Li4FeIrO6 (C2) by r²SCAN with spin–orbit coupling => magnetocrystalline anisotropy constant 7.65 MJ/m³, magnetocrystalline anisotropy energy 2.6 meV per magnetic atom
Ba₃IrN₃ (No. 176) by r²SCAN (remark: metallic, and in good metals electrons carry most of the heat) => K/μ 1.88, speed of longitudinal sound waves 3.80 km/s, v_t 2.12 km/s, Debye velocity 2.36 km/s, θ_D 248 K, minimum lattice thermal conductivity κ_min 0.56 W m⁻¹ K⁻¹
GeSb4S7 (P21/m), F on S's site, site 2e at 0.39 0.25 0.04 by HSE06 => (+1/-1) defect level above the top of the valence band 1.45 eV, (+1/-1) defect level below the bottom of the conduction band 0.18 eV
SrBiCuSe₃ (No. 11) by r²SCAN with spin–orbit coupling (remark: The undoped crystal's own electrons and holes change the coefficient by 10 μV/K or more up to 10¹⁸ per cm³ at 300 K, up to 10¹⁹ at 600 K and up to 10²⁰ at 900 K, and the second set's often at heavier doping and lower temperature too. Those values, of which some even have their sign reversed, hang on the gap, and on giving electrons and holes the same relaxation time. r2SCAN usually makes a gap too narrow. HSE06 gives these bands a gap of 0.93 eV) => electrical conductivity per relaxation time σ/τ of the undoped material at room temperature 0.0076 ×10¹⁸ per Ω m s, electrical conductivity per relaxation time σ/τ of the undoped material at 600 K 0.42 ×10¹⁸ per Ω m s, electrical conductivity per relaxation time σ/τ of the undoped material at 900 K 1.7 ×10¹⁸ per Ω m s
C24H40O6 (P-1) by r²SCAN+rVV10 => computed smallest direct gap 4.87 eV
tetragonal KHF₂, hydrogen vacancy by r²SCAN with HSE06 band edges => 300 K emission peak width (FWHM) for capture of a CBM electron by the 0 charge state 1.07 eV
Hg3ZnSe4 (Amm2), +1.5% biaxial strain in the (100) plane by HSE06 => computed E_g (direct) 0.190 eV
Y4Ni2InSn4 (C2/m) by r²SCAN => Drude plasma frequency 2.47 eV, rms Fermi velocity ⟨v_F²⟩^(1/2) 3.67 ×10⁵ m/s, bulk resistivity × electron mean free path 31.7 ×10⁻¹⁶ Ω m², smallest principal plasma frequency 1.95 eV, max. plasma freq. 2.77 eV, product of resistivity and electron mean free path along the most favourable axis 27.4 ×10⁻¹⁶ Ω m²